Computed values

Formula  Space group  System  Method  Remark  Result
trigonal Zn2TiO4  P-3m1  -  CAM-B3LYP  -  lowest Γ-point phonon frequency excluding acoustic modes (imaginary reported as negative) -79.34 cm⁻¹
PdSeO3  C2/m  interstitial H, in equilibrium with the phases into which the crystal would decompose  r2SCAN+rVV10 with HSE06 band edges  further charges may be stable  formation energy for E_F in the middle of the band gap 1.07 eV
HfO2(011) (Pbca) with a NdZn(110) overlayer  -  -  r2SCAN+rVV10  -  smallest cross-interface atomic separation 2.31 angstrom; interface dipole (ID) 0.393 eV
Cs2TeCl6(111) with an Al(111) overlayer  -  -  r2SCAN+rVV10  -  smallest cross-interface atomic separation 2.23 angstrom; interface dipole (ID) -0.598 eV
monoclinic Ba2Y2O5  C2/m  (100) face, top layer O, then Ba  r²SCAN  -  shift of the outer O atoms toward the vacuum, relative to the slab midplane -0.16 angstrom
Y3InO6  R-3  (14-50) surface, ending in O over YO, from the bulk band edges  r²SCAN  -  surface EA 1.00 eV
MgSn4Te5  R-3m  at 300 K  r2SCAN+rVV10  These force constants put the top of the spectrum at 202 cm⁻¹, where frozen waves give 222, so the fit is doubtful  phonon frequency at 50% of cumulative κ_lat (grain size 100 nm) 46 cm⁻¹; phonon frequency at 90% of cumulative κ_lat (grain size 100 nm) 96 cm⁻¹
orthorhombic Tb6CoTe2  Pmc21  (010) face, top layer Tb, then Te  r2SCAN+rVV10  4f moments left out  Co magnetic moment (topmost sites, within atomic spheres) 0.17 Bohr magnetons